First-principles data

We ran r2SCAN on AgTeO3 (P21/m) and found that its highest polar longitudinal frequency is 765 cm-1. We ran r2SCAN on the (010) surface of ZrB (Cmcm) (remark: on (010), next to Zr) and found that its barrier to splitting adsorbed NH3 in r2SCAN is 0.78 eV and its transition-state energy for splitting NH3 in r2SCAN is -0.218 eV. When cubic CaLaCuGa (F-43m) is calculated with HSE06, the formation energy is -0.36 eV/atom. We ran r²SCAN with HSE06 band edges on the Ba_{i} defect in orthorhombic Ba3Sr4O7 (Immm) (remark: further charges may be stable) and found that its transition level above valence band (+2/+1) is 3.80 eV, its transition level below conduction band (+2/+1) is 0.06 eV, its transition level above valence band (+1/0) is 3.85 eV and its transition level below conduction band (+1/0) is 0.00 eV.